{"compound": "Ge2B2O7", "space_group": "C2", "method": "AFQMC on cohesion (against r2SCAN)", "auxiliary-field quantum Monte Carlo correction to the cohesive energy [eV/atom]": -0.02}